Simulation summary

CsCl-type RuZr by MACE-MPA-0 (machine-learned potential) -> cell volume V (Z = 1) 35.21 Å³, volume per atom 17.60 Å³
niobium(IV) oxide [I4$_{1}$/amd] by PBE -> conventional cell volume (Z = 4) 144.0 Å³
alpha-cristobalite-like carbon dioxide by PBE+D3(BJ) -> conventional cell volume 92.07 Å³, number of formula units Z 4
Y$_{2}$ZnGeO$_{6}$ [R$\bar{3}$] by PBEsol -> unit cell volume (hexagonal axes, 30 atoms) 333.4 Å³
Sn$_{2}$MgPb$_{2}$S$_{5}$ [R$\bar{3}$m] by LDA -> conventional cell volume (hexagonal axes, Z = 3) 693.8 Å³
K3Ir6Ge5Si [Imm2] by r2SCAN -> conventional cell volume (30 atoms) 590.7 Å³
Hg$_{3}$Hf$_{5}$N$_{3}$ [P3m1] by r2SCAN -> volume of the conventional unit cell (Z = 1) 177.5 Å³
2H-zinc(II) sulfide by PBE+D3(BJ) -> cell volume 77.60 Å³, number of formula units Z 2